At the r²SCAN level, Sr2PdPt3Sb4 in No. 115 shows a permittivity at 633 nm (ε1) of -4.3 and a permittivity at 633 nm (ε2) of 8.9. According to r²SCAN, La2RhN3 in No. 71 has a permittivity at 633 nm (ε1) of 7.2 and a permittivity at 633 nm (ε2) of 4.8. According to r²SCAN, Ca3PtSn3Ge2 in No. 189 has a permittivity at 633 nm (ε1) of -0.09 and a permittivity at 633 nm (ε2) of 25. According to r²SCAN, Ca2Pt3AuZn4 in No. 115 has a permittivity at 633 nm (ε1) of -7.7 and a permittivity at 633 nm (ε2) of 17. According to r2SCAN+rVV10, SnBi in No. 44 has a permittivity at 633 nm (ε1) of -31 and a permittivity at 633 nm (ε2) of 15. According to r²SCAN, MgAu8Al2 in C2/m has a permittivity at 633 nm (ε1) of -16 and a permittivity at 633 nm (ε2) of 17. At the r²SCAN level, δ-MoN in No. 186 shows a permittivity at 633 nm (ε1) of -3.1 and a permittivity at 633 nm (ε2) of 20. At the r²SCAN level, SrAgZnGe2 in No. 119 shows a permittivity at 633 nm (ε1) of 2.8 and a permittivity at 633 nm (ε2) of 15. At the r2SCAN+rVV10 level, La4BiSbTe2 in No. 10 shows a permittivity at 633 nm (ε1) of 8.6 and a permittivity at 633 nm (ε2) of 5.6. According to r²SCAN, Sc2Nb2C3 in No. 12 has a permittivity at 633 nm (ε1) of 3.3 and a permittivity at 633 nm (ε2) of 11. According to r²SCAN, Y2RuSi in No. 11 has a permittivity at 633 nm (ε1) of -3.9 and a permittivity at 633 nm (ε2) of 16. At the r2SCAN+rVV10 level, Sr4Zn3Sb8 in I-42m shows a permittivity at 633 nm (ε1) of 1.4 and a permittivity at 633 nm (ε2) of 2.6. According to r²SCAN, Na3Sr(BO3)2 in P-3m1 has a permittivity at 633 nm (ε1) of 1.1 and a permittivity at 633 nm (ε2) of 0.50. At the r²SCAN level, Ru2Si in No. 12 shows a permittivity at 633 nm (ε1) of 11 and a permittivity at 633 nm (ε2) of 31. According to r²SCAN, TaNb3In in No. 12 has a permittivity at 633 nm (ε1) of -1.4 and a permittivity at 633 nm (ε2) of 28. At the r²SCAN level, FeNi2PtN in No. 123 shows a permittivity at 633 nm (ε1) of 0.50 and a permittivity at 633 nm (ε2) of 22. At the r²SCAN level, Ca3Ag3Zn8 in No. 71 shows a permittivity at 633 nm (ε1) of -18 and a permittivity at 633 nm (ε2) of 14. According to r²SCAN, DyMgIn in No. 189 has a permittivity at 633 nm (ε1) of -4.5 and a permittivity at 633 nm (ε2) of 25. At the r2SCAN+rVV10 level, Sr2RhGa in No. 160 shows a permittivity at 633 nm (ε1) of -3.6 and a permittivity at 633 nm (ε2) of 10. According to r²SCAN, TlAg6O8(NO3) in No. 42 has a permittivity at 633 nm (ε1) of 9.5 and a permittivity at 633 nm (ε2) of 3.8. At the r²SCAN level, Mg2Zr2Pd3 in No. 160 shows a permittivity at 633 nm (ε1) of 0.00 and a permittivity at 633 nm (ε2) of 16. At the r²SCAN level, NbCuGe in P4/nmm shows a permittivity at 633 nm (ε1) of 3.3 and a permittivity at 633 nm (ε2) of 22. According to r2SCAN+rVV10, CH3NH3InI3 in No. 6 has a permittivity at 633 nm (ε1) of 3.7 and a permittivity at 633 nm (ε2) of 0.83. According to r²SCAN, La3Rh2Ge4 in No. 12 has a permittivity at 633 nm (ε1) of 3.0 and a permittivity at 633 nm (ε2) of 13. According to r2SCAN+rVV10, BiNi2Te3 in No. 12 has a permittivity at 633 nm (ε1) of -5.9 and a permittivity at 633 nm (ε2) of 23. At the r²SCAN level, PuRu3B2 in No. 191 shows a permittivity at 633 nm (ε1) of -2.2 and a permittivity at 633 nm (ε2) of 20. According to r²SCAN, La3Pt2Al9 in Immm has a permittivity at 633 nm (ε1) of 0.82 and a permittivity at 633 nm (ε2) of 26. According to r²SCAN, Sr5Ga2 in No. 72 has a permittivity at 633 nm (ε1) of -6.0 and a permittivity at 633 nm (ε2) of 17. At the r2SCAN+rVV10 level, LaIn3Te4 in No. 166 shows a permittivity at 633 nm (ε1) of 14 and a permittivity at 633 nm (ε2) of 7.6. According to r²SCAN, Y3Mg3CuZnGa in No. 174 has a permittivity at 633 nm (ε1) of -6.5 and a permittivity at 633 nm (ε2) of 21. At the r²SCAN level, La6RuGe2 in No. 189 shows a permittivity at 633 nm (ε1) of 3.3 and a permittivity at 633 nm (ε2) of 22. At the r²SCAN level, La2Ni4RhGe3 in P-4m2 shows a permittivity at 633 nm (ε1) of -4.8 and a permittivity at 633 nm (ε2) of 16.